Ag in Fm-3m by EAM (force field) => unit cell volume (4 atoms) 68.40 Å³
Ba3NiTe4 in Pmmm by DFT-r2SCAN => unit cell volume 305.3 Å³, number of formula units Z 1, volume per atom 38.16 Å³